Simulation summary

| Formula | Symmetry | System | Theory | Lowest zone-center optical phonon frequency (negative if imaginary) [1/cm] |
|---|---|---|---|---|
| RaCd<sub>2</sub>Sb<sub>2</sub> | P-3m1, trigonal | - | PET-MAD-S 1.6 (machine-learned potential) | 42.99 |
| CaMgBiBr | R-3m, rhombohedral | fixed CaMgBiI cell | rVV10 | 31.12 |
| TiWPd<sub>2</sub>Si<sub>2</sub> | P2<sub>1</sub>/m, monoclinic | - | PET-OMat-S (machine-learned potential) | 75.05 |
| NiPdAu<sub>2</sub>Sn<sub>8</sub> | I4/mmm, tetragonal | - | DFT (r2SCAN) | 51.23 |